formula	symmetry	theory	formation energy from the elements [eV atom⁻¹]
Mg-Cu-Zn compound MgCu₄Zn₈	I4/m	r²SCAN	-0.07